Task: estimate the DFT-r2SCAN result for MnTiN2 [#33].
Answer: magnetic moment 0.00 μB/formula unit

Task: estimate the DFT (LDA) result for RhCo6Pt [#187].
Answer: net moment per formula unit 11.03 μB

Task: estimate the r²SCAN0 result for Ge3SiO8 [#65].
Answer: magnetic moment 0.00 μB/formula unit

Task: estimate the DFT-r2SCAN result for Nb4CrSi3 [#140].
Answer: net moment per formula unit 0.00 μB

Q: What does DFT-r2SCAN give for TcFeAl4 [F222]?
A: The net magnetic moment is 0.98 μB/formula unit.

Task: estimate the DFT-r2SCAN result for Ru2VGa [#139].
Answer: net magnetic moment 0.00 μB/formula unit

Task: estimate the DFT-r2SCAN result for NaInSe2 [#166].
Answer: net moment 0.00 μB per formula unit

Task: estimate the DFT-r2SCAN result for VCrPtGa [#216].
Answer: magnetic moment 0.13 μB/formula unit

Q: What does DFT-PBEsol give for Sc2ZrFe2Ru4Sb3 [#139] (remark: the magnetic order is undecided)?
A: The total magnetic moment is 0.00 μB/formula unit.

Task: estimate the DFT-PBEsol result for VCrC2 [#123].
Answer: total spin moment 0.00 μB/formula unit

Q: What does DFT-r2SCAN give for RuOsSi2 [#225]?
A: The magnetic moment is 0.00 μB/formula unit.

Q: What does DFT-r2SCAN give for Pd3As [#82]?
A: The net moment is 0.00 μB/formula unit.